DFT-r2SCAN gives KRbAg₂O₄ [Amm2, no. 38] (pressure: 2.5 GPa) a maximum first-shell O–neighbour separation r_max of 2.004 Å and a ΔV/V_0 of -10.83 %.